First-principles data

P21212 Pd7Se4(100) on I-42m Ag2ZnSnS4(103)
functional: r2SCAN+rVV10
remark: this method failed a lab check: work of separation
work of separation: 1.50 J/m^2